First-principles data

Cd2(SO4)(OH)2 in C2/c, self-localized hole; r2SCAN; stabilisation energy of the self-trapped state 0.66 eV; energy level above the valence band maximum 2.06 eV; strain energy of the distorted lattice 1.40 eV
Y2IrPt3Ga4 in P-4m2; r2SCAN; density of states at the Fermi energy including spin-orbit interaction 0.52 per eV per atom
Ba2LaTaO6 in R-3, Hf replacing Ba, 12.5% Hf-doped; GW (G₀W₀@r²SCAN); calculated maximum bandgap in the neighbourhood of the Fermi energy 3.552 eV; calculated energy gap between occupied and unoccupied states 1.463 eV
Ba6SbS2Cl3 in C2/m; r²SCAN+rVV10; V_zz at the Sb nucleus 3.17 ×10²¹ V/m²; EFG asymmetry (Sb) 0.12; absolute value of the nuclear quadrupole coupling constant of antimony 41.7 MHz; highest Sb NQR frequency 12.5 MHz; V_zz at the S nucleus 1.28 ×10²¹ V/m²; EFG asymmetry (S) 0.03